1. V2Te2O9 [P21/c], antisite vanadium on the Te sublattice, site 4e at 0.14 0.02 0.29: hybrid DFT (HSE06) transition level above valence band (+1/0) 1.67 eV, transition level below conduction band (+1/0) 1.57 eV, transition level above valence band (0/-1) 2.04 eV, transition level below conduction band (0/-1) 1.19 eV